Computed values

crystal	space group	theory	result
AsBr5Cl6	P-1	r2SCAN+rVV10	conduction-band effective mass 18° off the ac-plane normal 1.0 m_0; electron effective mass at 16° from the c axis 1.9 m_0; effective electron mass at 17° to the a* axis 3.4 m_0
Pd2BaO3	I41/amd	DFT-r2SCAN	electron mass m* in the basal (ab) plane 2.1 m_0; electron m* (∥ c) 0.62 m_0
AlLaGe2O7	P21/c	DFT-r2SCAN	electron effective mass m_e* along the b direction 0.40 m_0; electron effective mass at 2° from the c axis 0.43 m_0; effective electron mass at 2° to the a* axis 0.49 m_0
AgKSe2	C2/c	r2SCAN+rVV10	electron effective mass m_e* along the b direction 0.34 m_0; conduction-band effective mass at 5° from the a axis 0.58 m_0; electron effective mass along a direction 5° from the reciprocal axis c* 1.6 m_0
C10H22MnN4O16P4	P-1	r2SCAN+U+rVV10	electron effective mass at 4° from the c axis 11 m_0
TbPSe4	P-1	r2SCAN+rVV10	electron m* at 8° relative to [110] 0.52 m_0; electron m* at 17° relative to [1−10] 0.65 m_0; electron effective mass at 18° from the c axis 2.3 m_0
Ga2Y4O9	Pbcn	DFT-r2SCAN	electron effective mass m_e* along the b direction 0.40 m_0; electron m* (∥ c) 0.48 m_0; m_e* along a 0.49 m_0
PdPO4·H2O	C2/c	DFT-r2SCAN	electron m* at 4° relative to [101] 1.9 m_0; electron effective mass m_e* along the b direction 12 m_0; electron m* at 9° relative to [10−1] 17 m_0